{"compound": "tetragonal intermetallic Mn3Ni12Ag", "space_group": "#123", "method": "r2SCAN meta-GGA", "energy above hull [meV/atom]": 72, "cohesive energy [eV/atom]": 4.35, "states at Fermi level [per eV per atom]": 0.60, "unenhanced Sommerfeld coefficient [mJ/(mol K²)]": 22.7, "density [g/cm³]": 8.89}
{"compound": "orthorhombic intermetallic NiPd3Sn2", "space_group": "#72", "method": "r2SCAN meta-GGA", "energy above hull [meV/atom]": 61, "cohesive energy [eV/atom]": 4.29, "states at Fermi level [per eV per atom]": 0.21, "unenhanced Sommerfeld coefficient [mJ/(mol K²)]": 3.00, "density [g/cm³]": 10.16, "formation energy with spin-orbit coupling [eV/atom]": -0.375}
{"compound": "La2Ag2Sn", "space_group": "P4/mbm", "method": "r2SCAN meta-GGA", "energy above hull [meV/atom]": 87, "cohesive energy [eV/atom]": 3.86, "states at Fermi level [per eV per atom]": 0.60, "unenhanced Sommerfeld coefficient [mJ/(mol K²)]": 7.10, "density [g/cm³]": 7.55, "formation energy with spin-orbit coupling [eV/atom]": -0.493}
{"compound": "tetragonal intermetallic CrAu6Zn", "space_group": "#123", "method": "r2SCAN meta-GGA", "energy above hull [meV/atom]": 35, "cohesive energy [eV/atom]": 3.27, "states at Fermi level [per eV per atom]": 0.34, "unenhanced Sommerfeld coefficient [mJ/(mol K²)]": 6.40, "density [g/cm³]": 16, "formation energy with spin-orbit coupling [eV/atom]": -0.095}
{"compound": "tetragonal intermetallic Mn2CoNi9", "space_group": "#123", "method": "r2SCAN meta-GGA", "energy above hull [meV/atom]": 3, "cohesive energy [eV/atom]": 4.56, "states at Fermi level [per eV per atom]": 0.71, "unenhanced Sommerfeld coefficient [mJ/(mol K²)]": 20.2, "density [g/cm³]": 8.76}
{"compound": "monoclinic yttrium gold silicide (YAuSi2)", "space_group": "#11", "method": "r2SCAN meta-GGA", "energy above hull [meV/atom]": 95, "cohesive energy [eV/atom]": 4.82, "states at Fermi level [per eV per atom]": 0.16, "unenhanced Sommerfeld coefficient [mJ/(mol K²)]": 1.48, "density [g/cm³]": 7.50, "formation energy with spin-orbit coupling [eV/atom]": -0.621}
{"compound": "monoclinic Y4GeSb2As", "space_group": "#10", "method": "r²SCAN+rVV10", "energy above hull [meV/atom]": 70, "cohesive energy [eV/atom]": 5.10, "states at Fermi level [per eV per atom]": 0.33, "unenhanced Sommerfeld coefficient [mJ/(mol K²)]": 6.32, "density [g/cm³]": 5.73, "formation energy with spin-orbit coupling [eV/atom]": -1.346}
{"compound": "Ir3Sn7", "space_group": "Im-3m", "method": "r2SCAN meta-GGA", "energy above hull [meV/atom]": 23, "cohesive energy [eV/atom]": 4.67, "states at Fermi level [per eV per atom]": 0.09, "unenhanced Sommerfeld coefficient [mJ/(mol K²)]": 2.1, "density [g/cm³]": 11.15, "formation energy with spin-orbit coupling [eV/atom]": -0.227}
{"compound": "hexagonal intermetallic NbV2", "space_group": "#194", "method": "r2SCAN meta-GGA", "energy above hull [meV/atom]": 0.0, "cohesive energy [eV/atom]": 5.32, "states at Fermi level [per eV per atom]": 0.84, "unenhanced Sommerfeld coefficient [mJ/(mol K²)]": 5.94, "density [g/cm³]": 7.15}
{"compound": "IrBrCl3", "space_group": "Cc", "method": "r²SCAN+rVV10", "energy above hull [meV/atom]": 57, "cohesive energy [eV/atom]": 3.16, "states at Fermi level [per eV per atom]": 0.31, "unenhanced Sommerfeld coefficient [mJ/(mol K²)]": 3.60, "density [g/cm³]": 5.29, "formation energy with spin-orbit coupling [eV/atom]": -0.577}
{"compound": "MnCu3Zn4", "space_group": "Pmma", "method": "r2SCAN meta-GGA", "energy above hull [meV/atom]": 34, "cohesive energy [eV/atom]": 2.69, "states at Fermi level [per eV per atom]": 0.29, "unenhanced Sommerfeld coefficient [mJ/(mol K²)]": 5.52, "density [g/cm³]": 8.18}
{"compound": "tetragonal intermetallic LaBi3", "space_group": "#139", "method": "r²SCAN+rVV10", "energy above hull [meV/atom]": 56, "cohesive energy [eV/atom]": 3.58, "states at Fermi level [per eV per atom]": 0.64, "unenhanced Sommerfeld coefficient [mJ/(mol K²)]": 6.04, "density [g/cm³]": 10.22, "formation energy with spin-orbit coupling [eV/atom]": -0.614}
{"compound": "monoclinic rubidium potassium iridium oxide (Rb3K2IrO6)", "space_group": "#12", "method": "r2SCAN meta-GGA", "energy above hull [meV/atom]": 0.0, "cohesive energy [eV/atom]": 3.66, "states at Fermi level [per eV per atom]": 0.59, "unenhanced Sommerfeld coefficient [mJ/(mol K²)]": 16.8, "density [g/cm³]": 4.85, "formation energy with spin-orbit coupling [eV/atom]": -1.323}
{"compound": "orthorhombic intermetallic CaMg2Ir", "space_group": "#62", "method": "r2SCAN meta-GGA", "energy above hull [meV/atom]": 0.0, "cohesive energy [eV/atom]": 3.55, "states at Fermi level [per eV per atom]": 0.41, "unenhanced Sommerfeld coefficient [mJ/(mol K²)]": 3.84, "density [g/cm³]": 5.41, "formation energy with spin-orbit coupling [eV/atom]": -0.374}
{"compound": "trigonal nickel beryllium silicide (Ni2BeSi2)", "space_group": "#164", "method": "r2SCAN meta-GGA", "energy above hull [meV/atom]": 0.0, "cohesive energy [eV/atom]": 4.96, "states at Fermi level [per eV per atom]": 0.21, "unenhanced Sommerfeld coefficient [mJ/(mol K²)]": 2.50, "density [g/cm³]": 5.41}
{"compound": "monoclinic tantalum niobium indium carbide (Ta2Nb4In3C3)", "space_group": "#15", "method": "r2SCAN meta-GGA", "energy above hull [meV/atom]": 15, "cohesive energy [eV/atom]": 6.48, "states at Fermi level [per eV per atom]": 0.42, "unenhanced Sommerfeld coefficient [mJ/(mol K²)]": 11.8, "density [g/cm³]": 9.81, "formation energy with spin-orbit coupling [eV/atom]": -0.511}